According to r²SCAN+rVV10, Cs2SiSb2 in Ibam has a unit cell volume (20 atoms) of 842.8 Å³ and a volume per atom of 42.14 Å³.

At the r²SCAN+rVV10 level, CdGe3Se4 in R3m shows a unit cell volume (hexagonal axes, Z = 3) of 548.4 Å³.

According to r²SCANh, cubic In2Ge2O7 has a unit cell volume of 912.6 Å³ and a number of atoms in the cell of 88.

According to r2SCAN, Ga8Si3GeO4 in C2 has a unit cell volume of 534.3 Å³ and a number of atoms in the cell of 32.

At the HSE06 level, Tl4PbTe3 in I4/mcm shows a unit cell volume (32 atoms) of 1064 Å³.

At the PBEsol level, Au4ZnGe in Fddd shows a unit cell volume (48 atoms) of 833.0 Å³ and a volume per atom of 17.35 Å³.

At the PET-OMat-S (machine-learned potential) level, Ba2PbSnSe3S in Pm shows a unit cell volume of 262.2 Å³, a number of atoms in the cell of 8 and a volume per atom of 32.77 Å³.

At the HSE06 level, Nb2O5 in C2/c shows a unit cell volume (Z = 4) of 387.2 Å³.

According to rev-vdW-DF2, MnNiCl2I2 in Cm has a unit cell volume of 308.7 Å³ and a number of atoms in the cell of 12.

At the PBEsol level, D019 Ti3Sn in P63/mmc shows a unit cell volume (8 atoms) of 139.1 Å³.

At the r2SCAN level, SrY15Au16 in Fm-3m shows a unit cell volume of 2980 Å³ and a number of formula units Z of 4.

According to r²SCAN+rVV10, RhCu2 in I4/mmm has a unit cell volume (6 atoms) of 73.10 Å³.

At the r²SCAN+rVV10 level, Mg3MnTe4 in P-4m2 shows a unit cell volume of 262.2 Å³, a number of formula units Z of 1 and a volume per atom of 32.77 Å³.

At the PBEsol level, Cd3SSe2 in P3m1 shows a unit cell volume (12 atoms) of 324.8 Å³.

At the r²SCAN+rVV10 level, Th3SbAs3 in P-4 shows a unit cell volume (Z = 4) of 734.2 Å³.

According to r2SCAN, Cu3GeTaNb2O11 in C2/c has a unit cell volume (Z = 4) of 802.8 Å³.

At the rev-vdW-DF2 level, SiAs4Te7 in P-3m1 shows a unit cell volume (Z = 1) of 328.7 Å³.

According to r2SCAN, Zr3AsTe3 in P63/m has a unit cell volume (14 atoms) of 409.2 Å³.

At the r2SCAN level, Pd2HgAg in C2/m shows a unit cell volume of 134.4 Å³ and a number of atoms in the cell of 8.

According to rev-vdW-DF2, Sn2OF2 in C2/m has a unit cell volume of 373.4 Å³, a number of formula units Z of 4 and a volume per atom of 18.67 Å³.

At the PBEsol level, Sr4IrRuO8 in Cmmm (remark: doubtful) shows a unit cell volume (28 atoms) of 376.9 Å³.

According to SevenNet-l3i5 (machine-learned potential), alpha-Sr2CrO4 has a unit cell volume of 188.2 Å³ and a number of formula units Z of 2.

According to PET-MAD-S 1.6 (machine-learned potential), LiBiH6 in R-3 has a unit cell volume (hexagonal axes, Z = 3) of 268.6 Å³ and a volume per atom of 11.19 Å³.

According to r²SCAN+rVV10, KZnAs in P63/mmc has a unit cell volume of 154.1 Å³ and a number of formula units Z of 2.

According to SOGGA, TaMoRuCo4Rh in Amm2 has a unit cell volume (16 atoms) of 194.4 Å³ and a volume per atom of 12.15 Å³.

At the r2SCAN level, Cd2ZnS3 in Imm2 shows a unit cell volume (12 atoms) of 279.3 Å³ and a volume per atom of 23.28 Å³.

At the PBEsol level, Nb2Ir2In in P4/mbm shows a unit cell volume (10 atoms) of 171.6 Å³.

According to PBEsol, CsKCl2 in R-3m has a unit cell volume (hexagonal axes) of 425.7 Å³, a number of formula units Z of 3 and a volume per atom of 35.48 Å³.

According to r2SCAN, Mg2CdTeSe2 in Cc has a unit cell volume of 704.3 Å³ and a number of formula units Z of 4.

According to r²SCAN+rVV10, Mg2GeI6 in P-31m has a unit cell volume (Z = 1) of 313.2 Å³ and a volume per atom of 34.80 Å³.

At the PET-OMat-S (machine-learned potential) level, ScCrInC in P-6m2 shows a unit cell volume of 122.8 Å³, a number of formula units Z of 2 and a volume per atom of 15.35 Å³.

According to r²SCAN+rVV10, LiMgAsO4 in Pnma has a unit cell volume (Z = 4) of 297.9 Å³.